Formula & Space group & Case & Functional & Remark & CBM depth below vacuum [eV] \\
\hline
orthorhombic Ca1 O3 Ti1 (001) surface & Cmcm, no. 63 & top layer Ca$_{2}$O$_{2}$, then O, from the bulk band edges & r2SCAN meta-GGA & - & 1.69 \\
CdAl4As4Se & R3m & (01-120) surface, ending in CdAl4As4 over Se, from the bulk band edges & r2SCAN meta-GGA & - & 3.50 \\
CuAu-I-type Ga$_{2}$SbAs (112) surface & - & top layer Ga$_{2}$SbAs, then Ga$_{2}$SbAs, from the bulk band edges & HSE06 hybrid DFT & - & 4.23 \\
Na2ZrGe2O7 & P-1 & (001) surface, ending in NaO over GeO2, from the bulk band edges & HSE06 hybrid DFT & - & 2.26 \\
orthorhombic Cl3 F1 Rb2 V1 (100) surface & Immm, no. 71 & film 10.5 angstroms in thickness & HISS & not the ground state & 1.18 \\
Sr3BeN2O & P4/mmm & (110) surface, 10.6 Å film & r2SCAN meta-GGA & - & 1.60 \\
CdHgS2 & Pna21 & (100) surface, 10.8 Å film & HSE06 hybrid DFT & - & 4.46 \\
CaZn2Sb2 & P-3m1 & (10-12) surface, ending in Sb over Zn, from the bulk band edges & r2SCAN+rVV10 & - & 4.14 \\
Cu2InAlSe3S & P1 & (100) surface, ending in Se over In, Se and Al, from the bulk band edges & HSE06 hybrid DFT & - & 4.24 \\
orthorhombic LaRhO$_{3}$ (010) surface & - & top layer a half layer of Rh, then O, from the bulk band edges & HSE06 hybrid DFT & - & 4.51 \\
tetragonal Ba2 F2 Mn2 O1 Se2 (103) surface & I4/mmm, no. 139 & top layer a half layer of MnO, then Se, from the bulk band edges & r2SCAN meta-GGA & - & 2.30 \\
monoclinic Cl2 Cu2 O6 Se2 Sr1 (101) surface & P2$_{1}$, no. 4 & top layer Cl, then CuCl, SeO and SrO, from the bulk band edges & HSE06 hybrid DFT & - & 4.87 \\